crystal & symmetry & system & theory & remark & Seebeck coefficient at 900 K and a carrier concentration of 1e+18 cm⁻³ [μV/K] & Seebeck coefficient at 900 K and a carrier concentration of 1e+19 cm⁻³ [μV/K] & Seebeck coefficient at 900 K and a carrier concentration of 1e+20 cm⁻³ [μV/K] & Seebeck coefficient at 900 K and a carrier concentration of 1e+21 cm⁻³ [μV/K] \\
\hline
LaAgTeS & R-3m & holes & r2SCAN with spin–orbit coupling & - & 652 & 454 & 263 & 123 \\
yttrium molybdate (Y$_{2}$Mo$_{3}$O$_{12}$) & Pba2, #32 & hole carriers & DFT-HSE06 & The holes are so heavy that they may hop rather than move in bands, which the calculation assumes & 882 & 684 & 486 & 286 \\